Computed values

MgNi$_{3}$B$_{2}$ (P6$_{4}$22, no. 181) by GGA-PBE → net moment 0.00 μB/formula unit
SrCrO$_{2}$ (Cmcm, no. 63) by r2SCAN+U → total magnetic moment 0.00 μB/formula unit
Li$_{2}$AgSn (F-43m, no. 216) by r²SCAN → magnetic moment 0.00 μB/formula unit
Li$_{2}$CaSiO$_{4}$ (I-42m, no. 121) by HSE → net moment 0.00 μB per formula unit
SrIrFeB$_{2}$ (I-4m2, no. 119) by HISS (remark: another spin order may be lower) → total spin moment 3.00 μB per formula unit
Fe$_{3}$As (P6$_{3}$/mmc, no. 194) by r2SCAN+rVV10 → net magnetic moment 8.20 μB/formula unit
Ca3LaNi2 (C2/m) by r²SCAN → net magnetic moment 0.02 μB/formula unit
Pd5CdSe (P4/mmm) by r²SCAN → net moment 0.00 μB/formula unit
Ti$_{3}$NbP$_{5}$ (P-62m, no. 189) by r2SCAN+rVV10 → total spin moment 0.00 μB/formula unit
Sm$_{7}$Mo$_{7}$O$_{30}$ (P-1, no. 2) by r2SCAN+U (remark: 4f moments left out; the magnetic order is undecided) → net moment 3.00 μB per formula unit
NaH (Fm-3m, no. 225) by r2SCAN+rVV10 → total spin moment per formula unit 0.00 μB
CoNb (Pm-3m) by DFT-LDA → total magnetic moment per formula unit 1.39 μB